{"compound": "NaP15", "space_group": "P-1", "system": "Si on P's site, site 2i at 0.34 0.69 0.93", "method": "r2SCAN+rVV10 with HSE06 band edges", "remark": "further charges may be stable", "emission width at 300 K (electron capture at charge 0) [eV]": 0.29}
{"compound": "Sc₃CSn", "space_group": "Pm3̄m", "method": "PET-OMAD-S (machine-learned potential)", "volume [Å³ per atom]": 18}
{"compound": "Nb₂Fe₃Ru", "space_group": "P6₃/mmc", "method": "r²SCAN", "plasma frequency [eV]": 2.05, "rms Fermi velocity [×10⁵ m/s]": 1.54, "resistivity times mean free path [×10⁻¹⁶ Ω m²]": 19.5, "lowest plasma frequency [eV]": 1.75, "highest plasma frequency [eV]": 2.55, "resistivity times mean free path along best axis [×10⁻¹⁶ Ω m²]": 12.9}
{"compound": "Li₃Sc(BO₃)₂", "space_group": "P2₁/c", "method": "r²SCAN", "energy of formation [eV per atom]": -2.8}
{"compound": "YI₃O₉", "space_group": "P2₁/c", "method": "GGA-PBEsol", "shear modulus (Hill average) [GPa]": 25.59, "Young's modulus (Hill average) [GPa]": 60.14, "Poisson's ratio (Hill average)": 0.175, "longitudinal speed of sound in a polycrystal [km/s]": 3.451, "transverse speed of sound in a polycrystal [km/s]": 2.166}
{"compound": "KNaCd2Br6", "space_group": "R3", "method": "r2SCAN+rVV10 shifted to the HSE06 gap", "refractive index at long wavelengths": 1.90, "electronic permittivity": 3.60, "refractive index at 589 nm": 1.96, "birefringence at long wavelengths": 0.003, "birefringence at 589 nm": 0.002, "Abbe number": 17}
{"compound": "MgCN₂", "space_group": "R3̄m", "method": "r²SCAN", "mean phonon frequency (Mg) [cm-1]": 291, "mean phonon frequency (C) [cm-1]": 890, "mean phonon frequency (N) [cm-1]": 605}
{"compound": "Tl₂CeCu₂Se₄", "space_group": "C2/m", "method": "a photodiode's simulation (drift-diffusion, with HSE06's gap and carriers and r2SCAN's spectrum)", "quantum efficiency at 850 nm [%]": 0.00}
{"compound": "MnCo₂Ga₃Ge₂", "space_group": "R3̄m", "method": "r²SCAN", "bulk modulus [GPa]": 104}
{"compound": "1T-SnSe₂", "space_group": "P3̄m1", "measured": "density 6.01 g/cm³ (trigonal), cohesive energy 3.03 eV per atom (heats of formation)", "method": "r2SCAN+rVV10", "density [g/cm³]": 5.82, "energy above competing phases [meV/atom]": -67, "cohesive energy [eV/atom]": 3.40}
{"compound": "Sr₄Pd₅P₅", "space_group": "Cmcm", "method": "r²SCAN", "elastic constant (C11) [GPa]": 161, "elastic constant (C12) [GPa]": 86.8, "elastic constant (C13) [GPa]": 52.6, "elastic constant (C22) [GPa]": 171, "elastic constant (C23) [GPa]": 53.6, "elastic constant (C33) [GPa]": 121}
{"compound": "Zn₂PBr", "space_group": "I4̄2d", "method": "strained cells' stresses (r2SCAN)", "longitudinal modulus, as AMSET was given it [GPa]": 72}
{"compound": "Ca₅Bi₂Sb₂", "space_group": "Cmce", "method": "r2SCAN+rVV10", "plasma frequency [eV]": 0.89, "rms Fermi velocity [×10⁵ m/s]": 1.99, "resistivity times mean free path [×10⁻¹⁶ Ω m²]": 147, "lowest plasma frequency [eV]": 0.38, "highest plasma frequency [eV]": 1.12, "resistivity times mean free path along best axis [×10⁻¹⁶ Ω m²]": 97.6}
{"compound": "Hf₂Sn₂PtSe₁₀", "space_group": "Cm", "system": "nanosheet, 1 layer", "method": "HSE", "theoretical smallest direct gap [eV]": 1.823}
{"compound": "CuNb₃O₈", "space_group": "P2₁/c", "method": "r²SCAN", "shear modulus [GPa]": 55, "Young's modulus [GPa]": 146}
{"compound": "ZrNbSb", "space_group": "Pnma", "system": "(001) surface", "method": "r²SCAN", "surface energy [J/m²]": 1.7}